{"formula": "Al3Ni3Co2", "sg": "Amm2", "case": "at 7.5 GPa", "xc": "PBEsol", "density of states within about 0.2 eV of the Fermi level [states/eV per atom]": 0.670, "spin polarisation near the Fermi level [%]": -49.88, "largest spin moment on one atom [μB]": 0.681}